Calculated properties

When USb₂ (uranium diantimonide) (space group P4/nmm) is calculated with DFT (r2SCAN) (remark: not the ground state), the total spin moment per formula unit is 2.02 μB. When MnCaSb₂ (space group P4/nmm) is calculated with DFT (r2SCAN), the total spin moment is 0.00 μB/formula unit.